Computed values

Crystal  Symmetry  Functional  Result
Cs3Rh2O4  Cmcm, #63  r²SCAN  electron density of states mass 1.5 m_e; effective density of conduction states at 300 K 4.4e+19 per cm³; distance to the next conduction band of its spin 0.05 eV; distance to the conduction bottom of the other spin 2.12 eV; hole mass 4.0 m_e; hole density of states mass 7.9 m_e
EuAsO2Br  P21/m  r²SCAN  electron density of states mass 2.9 m_e; effective density of conduction states at 300 K 1.2e+20 per cm³; distance to the next conduction band of its spin 0.36 eV; distance to the conduction bottom of the other spin 0.05 eV; hole density of states mass 29 m_e; effective density of valence states at 300 K 3.9e+21 per cm³